r²SCAN with HSE06 band edges gives a V_Ag center in LaAgOTe [P4/nmm, No. 129] (at the defect's most favorable μ limit) a formation energy in the 0 charge state with the Fermi level at the valence band maximum of 0.60 eV and a formation energy in the -1 charge state with the Fermi level at the valence band maximum of 0.62 eV. DFT-HSE06 predicts that Co2Cu3Pt3 [Pm] has a near-Fermi-level density of states (DOS, window half-width ≈ 0.2 eV) of 0.317 states/eV per atom, a spin polarization near the Fermi level of -19.24 % and a max. atomic spin moment ms of 2.416 μ_B. In experiments on SiC (cubic, beta, F-43m), the formation enthalpy is -65.3 kJ/mol (298.15 K). DFT-r2SCAN predicts that 24R-SiC [R3m] has a formation energy per atom of -0.30 eV per atom. DFT-r2SCAN gives CuAlHfS4 [Imma, No. 74] an elastic shear modulus of 42.4 GPa, an elastic modulus of 110 GPa, a Poisson's coefficient ν of 0.30, a D_calc of 5.01 g/cm³, a bulk modulus of 91.9 GPa and a universal anisotropy index A^U of 0.60. r²SCAN+rVV10 with HSE06 band edges predicts that a Ti2O (01-11) contact on CaTiO3 (001) (remark: this method failed a lab check: a barrier's change between two metals on one substrate) has an n-type Schottky barrier height of 0.10 eV and a p-type Schottky barrier height of 3.83 eV. DFT-r2SCAN gives Rh3InPbS2 [R-3m, No. 166] an EFG Vzz (Pb) of -66.0 ×10²¹ V/m², a Pb-site field-gradient asymmetry parameter of 0.00, an EFG Vzz (S) of -4.39 ×10²¹ V/m², a S-site field-gradient asymmetry parameter of 0.00, a magnitude of the S quadrupole coupling constant of 7.37 MHz and a frequency of the uppermost S NQR line of 3.69 MHz. r²SCAN+rVV10 predicts that AlH5 [P2/m, No. 10] has a formation energy per atom of -0.02 eV per atom. DFT-HSE06 gives Er on Ba's site in Ba2GaGeN [P21/m] (site 2e at 0.2 0.25 0.96) (remark: 4f levels left out) a (+1/0) defect level above the top of the valence band of 0.38 eV and a (+1/0) defect level below the bottom of the conduction band of 0.00 eV.